Calculated properties

Formula  Symmetry  Theory  Conventional cell volume (Z = 2) [Å³]  Volume per atom [Å³]
CdZn2Te3  P3m1  r2SCAN  368.8  30.74